We ran r2SCAN with HSE06 band edges on a Si vacancy defect (VSi) in monoclinic ordered MgSiAs1.5P0.5 in C2, No. 5 (under the most favorable growth conditions for the defect) (remark: further charges may be stable) and found that its defect formation energy of the +2 charge state for EF at the valence band edge is 1.23 eV, its defect formation energy of the +1 charge state for EF at the valence band edge is 1.76 eV, its defect formation energy of the 0 charge state for EF at the valence band edge is 2.36 eV, its defect formation energy of the -1 charge state for EF at the valence band edge is 4.04 eV, its defect formation energy of the -2 charge state for EF at the valence band edge is 5.64 eV and its defect formation energy of the -3 charge state for EF at the valence band edge is 7.44 eV.

When Nd4TaN5 in C2/m is calculated with DFT-r2SCAN, the minimum ħω_p over polarizations is 3.96 eV, the ωp,mid/ωp,max (principal values) is 0.91, the flat-surface absorptance averaged over the solar spectrum is 52 %, the visible light transmittance of a film 200 nm thick is 5 %, the −ε′/ε″ (555 nm) is 0.00 and the R at 555 nm is 16 %.

We ran SevenNet-l3i5 (machine-learned potential) on Ba2TlO3F in P4/nmm (remark: without LO-TO splitting) and found that its highest optical phonon frequency at Γ is 479 cm⁻¹.

We ran DFT-r2SCAN on rhombohedral lithium hexafluoroaurate (LiAuF6) in R-3, No. 148 and found that its Vzz at the Li nucleus is -0.025 ×10²¹ V/m², its asymmetry parameter η of the Li EFG tensor is 0.00, its absolute value of the nuclear quadrupole coupling constant of lithium is 0.024 MHz, its Li NQR frequency ν_NQR (highest line) is 0.012 MHz, its Vzz at the F nucleus is 29.3 ×10²¹ V/m² and its asymmetry parameter η of the F EFG tensor is 0.06.

We ran DFT-HSE06 on monoclinic InNaRb2I3Cl in Pm, No. 6 and found that its highest Gamma-point phonon wavenumber of the calculated cell is 138.5 cm⁻¹.

When tetragonal Bi2YbO4Cl in P4/mmm, No. 123 (calculated at 600 K) is calculated with DFT-r2SCAN, the median speed of heat-carrying phonons along the highest-κ direction is 2.0 km/s and the median heat-carrier lifetime in the most thermally conductive direction is 5.0 ps.

When La6Sb2AsTe3 in C2/m is calculated with r2SCAN+rVV10, the orbital-resolved DOS at EF for La 5d (eV⁻¹ per La atom) is 0.65, the orbital-resolved DOS at EF for La 4f (eV⁻¹ per La atom) is 0.11, the orbital-resolved DOS at EF for Sb 5s (eV⁻¹ per Sb atom) is 0.002, the orbital-resolved DOS at EF for Sb 5p (eV⁻¹ per Sb atom) is 0.079, the orbital-resolved DOS at EF for As 4s (eV⁻¹ per As atom) is 0.002 and the orbital-resolved DOS at EF for As 4p (eV⁻¹ per As atom) is 0.048.

We ran DFT-r2SCAN on B11 AgTi and found that its L* (CIELAB colour) is 83, its CIELAB a* (+ red, − green) is 1, its color parameter b* is -1 and its C*ab is 2.

When hexagonal CrNa6P4 in P6_3mc, No. 186 is calculated with DFT-r2SCAN, the hole eff. mass (ab plane) is 2.1 m0 and the mh* along c is 1.9 m0.

We ran DFT-r2SCAN on tetragonal Be2Ac2SiO7 in P-42_1m, No. 113 and found that its hole eff. mass (ab plane) is 2.4 m0 and its mh* along c is 2.5 m0.

When cubic RuSr2H6 in Fm-3m, No. 225 ((001) in-plane biaxial strain of +3%, no out-of-plane cell relaxation) is calculated with r2SCAN+D3(BJ)-ATM, the ε(0) is 11.

We ran DFT-r2SCAN on triclinic LiC5H3O4N2·H2O in P1, No. 1 and found that its powder SHG coefficient is 1.11 pm/V, its maximum second-order NLO coefficient d for co-polarized fundamental and SH waves is 2.08 pm/V and its Miller's delta is 0.227 pm/V.